Simulation summary

Crystal; Space group; Functional; Calculated band gap [eV]
Na3AuS2; No. 167; DD-r2SCANH; 4.44
Gd5Ru2O12; No. 12; HSE06; 2.11
CoIrSi; No. 129; HSE06; 0.00
Fe2Pu3N6; No. 139; HSE06; 0.00
Ti6NiBi2; No. 189; r²SCAN; 0.00
LiVSeS; No. 186; HSE06; 1.39
HfTiSnSe2S4; No. 8; HSE06+D3; 1.02
CaGa6; P4/mmm; r²SCAN; 0.00